Calculations on CuCe2TlS4 (Cmcm) with r²SCAN yield a ΔE_hull of 1 meV/atom, a cohesion energy of 4.89 eV per atom, a calculated density of 5.54 g/cm^3 and a ΔE_f with SOC of -1.649 eV per atom. With r²SCAN, we obtain for Cu5Y6 (Immm) an atomic volume of 22.4 A^3/atom.